DFT results

We ran MACE-MPA-0 (machine-learned potential) on Cu₁₀MoV (space group C2/m, no. 12) and found that its bulk modulus K is 133 GPa.

When TiTe4 (space group P4/mcc) is calculated with r2SCAN+rVV10, the bulk modulus K is 34 GPa.

We ran r2SCAN meta-GGA on SnAl₄S₇ (space group Pc, no. 7) and found that its bulk modulus K is 35 GPa.

We ran r2SCAN meta-GGA on BaRh2Ge2 (space group I4/mmm) and found that its bulk modulus K is 71 GPa.

We ran rev-vdW-DF2 on Ga₂Se₂S (space group R3m, no. 160) (remark: doubtful: the cells may differ in a second way, such as a distortion that only some of them made, so their differences needn't come from the stated change) and found that its bulk modulus K is 39 GPa.

We ran PET-OMat-S (machine-learned potential) on Ca2Mn2Rh2As3P (space group C2) and found that its bulk modulus K is 76 GPa.

When InZr₂ScB (space group P4/mmm, no. 123) is calculated with r2SCAN meta-GGA, the bulk modulus K is 107 GPa.

We ran r2SCAN meta-GGA on Sn₂RhSr₂ (space group C2/m, no. 12) and found that its bulk modulus K is 48 GPa.

When Cu₂Pt₃Co₂ (space group R3m, no. 160) is calculated with PET-OMat-S (machine-learned potential), the bulk modulus K is 187 GPa.

We ran r2SCAN meta-GGA on Co₄Zr₃Ge₂Si₂ (space group Immm, no. 71) and found that its bulk modulus K is 162 GPa.

When ScY₅Se₆ (space group C2/m, no. 12) is calculated with r2SCAN meta-GGA, the bulk modulus K is 84 GPa.

In experiments on WS2 (P63/mmc), the bulk modulus is 61 GPa. We ran r2SCAN+rVV10 on 2H-WS2 (space group P63/mmc) and found that its bulk modulus K is 60 GPa.

We ran DFT (PBEsol) on Al₆RhGe₂ (space group P6̄2m, no. 189) and found that its bulk modulus K is 99 GPa.

When Pt₃Pd₄ (space group C2/m, no. 12) is calculated with r2SCAN meta-GGA, the bulk modulus K is 212 GPa.

We ran r2SCAN+rVV10 on La4AsSe3 (space group Pm-3m) and found that its bulk modulus K is 76 GPa.

We ran r2SCAN meta-GGA on tetragonal Lu₂Ge₂O₇ and found that its bulk modulus K is 157 GPa.